According to derived from HSE06, and from the study of doping limits (r2SCAN+rVV10, against HSE06's band edges), LaNdTe3 (Pnma) has an energy span from the hole-doping limit to the electron-doping limit of 2.10 eV.